DFT results

* Ir7Al [Fm-3m]: r²SCAN+rVV10 unit cell volume (32 atoms) 451.5 Å³
* Ba2PtNiSe6 [Fm-3m]: r2SCAN unit cell volume (40 atoms) 985.8 Å³
* Rb2Sb2STe2Se [P1]: PET-OMAD-S (machine-learned potential) unit cell volume 297.4 Å³, number of formula units Z 1
* W2TiSnS8 [C2/m]: PET-OMAD-S (machine-learned potential) unit cell volume (Z = 2) 474.9 Å³
* Ge5SiN8 [R-3m]: vdW-DF-cx unit cell volume (hexagonal axes, 42 atoms) 417.8 Å³
* HgCd6S3Se4 [R3m]: PET-OMAD-S (machine-learned potential) unit cell volume (hexagonal axes) 893.9 Å³, number of formula units Z 3, volume per atom 21.28 Å³
* B1 cesium bromide: PBEsol unit cell volume (Z = 4) 373.5 Å³
* Ta5Nb2Co6 [R-3m]: MACE-MPA-0 (machine-learned potential) unit cell volume (hexagonal axes, 39 atoms) 563.4 Å³
* carbon ditelluride [Pbcn]: HSE06+D3(BJ) unit cell volume 372.3 Å³, number of atoms in the cell 12
* Ti2Ag [I4/mmm]: MS2 unit cell volume (6 atoms) 101.5 Å³
* BaCu4Se4 [I4/m]: r2SCAN unit cell volume (18 atoms) 390.2 Å³
* AlSe [R3m]: r²SCAN+rVV10 unit cell volume (hexagonal axes, 12 atoms) 299.8 Å³